{"formula": "SrCa3Ir2Ag2N2", "sg": "Fmmm", "xc": "DFT (r2SCAN)", "cell volume (40 atoms) [Å³]": 800.8}
{"formula": "MnCu₂TeO₆", "sg": "R3, No. 146", "xc": "r2SCAN+U", "unit cell volume (hexagonal axes) [Å³]": 328.5, "number of atoms in the cell": 30}
{"formula": "Al₃Ag₅", "sg": "C2, No. 5", "xc": "EAM (force field)", "volume of the conventional unit cell [Å³]": 267.8, "number of formula units Z": 2, "volume per atom [Å³]": 16.74}
{"formula": "Na3Sm2Tl4", "sg": "P-3m1", "xc": "DFT (r2SCAN)", "unit cell volume [Å³]": 251.3, "number of formula units Z": 1, "volume per atom [Å³]": 27.92}
{"formula": "Mg₃Hg₂S₂Te₃", "sg": "R3m, No. 160", "xc": "DFT-PBEsol", "cell volume V (hexagonal axes) [Å³]": 885.7, "number of formula units Z": 3, "volume per atom [Å³]": 29.52}
{"formula": "NaCu2Ag3Cl6", "sg": "C2", "xc": "PET-OMat-S (machine-learned potential)", "unit cell volume (24 atoms) [Å³]": 599.8, "volume per atom [Å³]": 24.99}
{"formula": "NbTaO₅", "sg": "Pm, No. 6", "xc": "DFT-PBEsol", "unit-cell volume [Å³]": 96.39, "number of formula units Z": 1}
{"formula": "ordered Ta₀.₂₅Nb₀.₇₅As₀.₅P₀.₅", "sg": "Cm, No. 8", "xc": "DFT (r2SCAN)", "unit cell volume [Å³]": 267.2, "number of atoms in the cell": 16, "volume per atom [Å³]": 16.70}
{"formula": "L12 FePd₃", "xc": "DFT-PBE", "volume of the unit cell (4 atoms) [Å³]": 58.78, "volume per atom [Å³]": 14.69}
{"formula": "Hf4SnSSe9", "sg": "Cm", "xc": "rev-vdW-DF2", "conventional cell volume (Z = 2) [Å³]": 749.9, "volume per atom [Å³]": 25.00}
{"formula": "antiperovskite SnBa₃O", "xc": "r2SCAN+D3(BJ)", "unit-cell volume (Z = 1) [Å³]": 163.0}
{"formula": "Bi₃S₃O₂", "sg": "I4/mmm, No. 139", "xc": "HSE06+D3(BJ)", "conventional cell volume (Z = 4) [Å³]": 633.0}
{"formula": "Hf2W7", "sg": "P-3m1", "xc": "DFT-PBEsol", "unit cell volume [Å³]": 148.0, "number of atoms in the cell": 9, "volume per atom [Å³]": 16.44}
{"formula": "GaCuNi₂", "sg": "P4/mmm, No. 123", "xc": "AM05", "unit cell volume (4 atoms) [Å³]": 44.85}
{"formula": "NbYBa₂O₆", "sg": "Fm-3m, No. 225", "xc": "DFT-PBE", "unit cell volume [Å³]": 617.5, "number of atoms in the cell": 40, "volume per atom [Å³]": 15.44}
{"formula": "AlGa₃BAs₅", "sg": "R3m, No. 160", "xc": "DFT-PBEsol", "cell volume V (hexagonal axes, 30 atoms) [Å³]": 626.5}